Simulation summary

Compound  Symmetry  System  measured  Theory  Remark  Result
NbAs(001) [I4₁md]/NbPd₃(001) [I4/mmm] interface  -  -  -  r2SCAN+rVV10  -  minimum atom–atom distance between film and substrate 2.51 Å
BeAl₂Se₄  I4̄  -  -  r²SCAN  -  electronic contribution to the dielectric constant from r2SCAN 5.59
TiPt₈  I4/mmm  -  -  r²SCAN  -  total e–ph coupling constant 0.36; partial λ of the lowest three phonon branches relative to λ_tot 22 %; superconducting transition temperature 0.00 K; superconducting Tc from anisotropic theory 0.13 K; Sommerfeld constant γ including the electron-phonon factor (1 + λ) 28 mJ/(K² mol of formula units); N(EF) for both spins 0.96 per eV per atom
GaN(112̄0) [P6₃mc]/CaMnO₃(010) [Pnma] interface  -  -  -  r2SCAN+rVV10  -  interface separation energy 3.31 J/m²; minimum atom–atom distance between film and substrate 1.92 Å; interface dipole potential -1.15 eV
I4/mmm Sr2TiO4(110) on I-42d CuInS2(101)  -  -  -  r2SCAN+rVV10 with HSE06 band edges  -  ΔEv (Sr₂TiO₄ relative to CuInS₂) -2.18 eV; ΔEc (Sr₂TiO₄ relative to CuInS₂) 0.167 eV
In₃As₂Sb  P3̄m1  -  -  OFR2  -  electronic density of states near the Fermi level (within about 0.2 eV) 0.468 states/eV per atom
Sr₂Ag₂BiSb  P6̄m2  -  -  r2SCAN+rVV10  -  NN Ag–Bi separation 2.78 Å; NN Ag–Sb separation 2.78 Å; NN Sr–Sb separation 3.50 Å
AgCuCdSiSe₄  I4̄  P substitutional on Si, in the growth that favours it most  -  r2SCAN with HSE06 band edges  -  formation energy in the +1 charge state with the Fermi level at the valence band maximum 0.77 eV; formation energy in the 0 charge state with the Fermi level at the valence band maximum 1.90 eV; formation energy in the -1 charge state with the Fermi level at the valence band maximum 3.33 eV
HZO  P4̄m2  Gd substitutional on Zr  -  HSE06  4f levels left out  (+1/-1) charge transition level above the VBM 1.12 eV; (+1/-1) charge transition level below the CBM 4.84 eV
molybdenum(VI) oxide  P4/nmm  -  -  r2SCAN + spin-orbit coupling  The undoped crystal's own electrons and holes change the coefficient by 10 μV/K or more up to 10²⁰ per cm³ at 300 K, up to 10²⁰ at 600 K and up to 10²¹ at 900 K, and the second set's often at heavier doping and lower temperature too. Those values, of which some even have their sign reversed, hang on the gap, and on giving electrons and holes the same relaxation time. r2SCAN usually makes a gap too narrow. HSE06 gives these bands a gap of 0.82 eV  intrinsic a-axis conductivity normalised by the relaxation time τ at 300 K 1.9 ×10¹⁸ per Ω m s; intrinsic a-axis conductivity normalised by the relaxation time τ at 600 K 10 ×10¹⁸ per Ω m s; intrinsic a-axis conductivity normalised by the relaxation time τ at 900 K 20 ×10¹⁸ per Ω m s; intrinsic c-axis conductivity normalised by the relaxation time τ at 300 K 0.00040 ×10¹⁸ per Ω m s; intrinsic c-axis conductivity normalised by the relaxation time τ at 600 K 0.0014 ×10¹⁸ per Ω m s; intrinsic c-axis conductivity normalised by the relaxation time τ at 900 K 0.0032 ×10¹⁸ per Ω m s
InAs(100)/Gd₃Si₅ interface  -  -  -  r2SCAN with HSE06 band edges  this method failed a lab check: a barrier's change between two contacts on one III–V crystal; this method failed a lab check: a barrier's change between two nitrides or other such compounds on Si or Ge; 4f levels left out  Schottky barrier height for electrons -0.703 eV; Schottky barrier height for holes 0.952 eV
Cu₄Au₅Zn  P4/mmm  -  -  r²SCAN  -  V/N 14.7 Å3/atom
Sr₃Y₂Ge₃O₁₂ garnet  -  -  -  r²SCAN  -  electric field gradient (EFG) Vzz at germanium nuclei -4.16 ×10²¹ V/m²; Ge quadrupolar asymmetry parameter ηQ 0.00; magnitude of CQ(Ge) 19.7 MHz; highest Ge NQR frequency 3.28 MHz; electric field gradient (EFG) Vzz at oxygen nuclei 9.61 ×10²¹ V/m²; O quadrupolar asymmetry parameter ηQ 0.12
Ba₅ZnIn₂  Pbam  (010) face, 21.2 Å film  -  HSE06  -  work function 2.09 eV
Y₅Te₃  P6₃/mcm  -  -  r2SCAN+rVV10  -  computed electronic band gap Eg with SOC included 0.00 eV
Ti₃VGe₂C₂  P3m1  -  -  r²SCAN  -  saturation magnetic polarisation Js 0.052 T; spin polarization ratio at the Fermi level -1 %
Zn₆S₃Se₂Te  P3m1  +1.5% biaxial strain in the (0001) plane  -  HSE06  -  strain component in the direction normal to (0001) -0.865 %
SrAuSi₃  I4mm  (101) face, half a layer of Sr termination above Si  -  r²SCAN  -  surface energy averaged over both terminations 0.93 J/m²; mean surface stress (fxx + fyy)/2 (tension positive) 0.6 N/m
TiRu3B2  P21/m  -  -  r²SCAN  -  density ρ 9.11 g/cc; energy above the convex hull of competing phases 99 meV per atom; cohesive energy Ec 6.45 eV per atom; density of states at the Fermi energy 0.51 per eV per atom
Tb₃Co₂Ge₃  Cmcm  -  -  r²SCAN  -  bulk elastic modulus 98 GPa
BaPd2S3  P41212  -  -  r²SCAN  -  V/N 23.9 Å3/atom
PbSnTe₂  R3̄m  temperature: 600  -  a constant relaxation time in r2SCAN with spin-orbit coupling  -  undoped Seebeck coefficient at 600 K 34 μV/K
CaIn₂Ga₄  Cmcm  -  -  r²SCAN  -  formation energy from the elements -0.27 eV per atom
SrAg₂S₂  P3̄m1  -  -  r²SCAN  -  E above hull 2 meV per atom; cohesive energy Ec 3.75 eV per atom; density ρ 5.47 g/cc
YAP (yttrium orthoaluminate)  -  -  static permittivity = 16 (298 K)  r2SCAN+D3  -  static dielectric constant κ 16.4
LaCrS₃  Pnma  -  -  r²SCAN  -  magnetic transition temperature from mean-field theory (MFT) 144 K; Weiss temperature θW 34 K; magnon bandwidth W 40 meV; spin-wave velocity along the fastest direction 7.5 km/s
Y₄SnSiS₂  I4̄m2  -  -  SevenNet-0 (machine-learned potential)  -  formation energy from the elements -1.38 eV per atom
Bi₂Ge₃Te₆  R3m  at 300 K  -  r2SCAN+rVV10  -  median mean free path of heat carriers 10 nm; median group speed of heat-conducting phonon modes 1.1 km/s; median lifetime of heat-carrying phonons 8.9 ps
ZnFeSn2O6  P1  -  -  r2SCAN+U and HSE06  -  static dielectric constant κ 12.7
CuAgAl₂Te₄  P1  -  -  PET-MAD-S 1.6 (machine-learned potential)  -  speed of sound (shear waves, polycrystal) 1.814 km/s; ΘD (elastic) 196.8 K
NaAgFeF₆  P4₂nm  -  -  r2SCAN+U  -  in-plane (ab) electron effective mass 1.8 m₀; c-axis electron effective mass 17 m₀
Si2Ge3C  Imm2  at 20 GPa  -  GFN1-xTB (tight binding)  -  lowest optical phonon frequency at Γ (imaginary shown as negative) -52.21 cm-1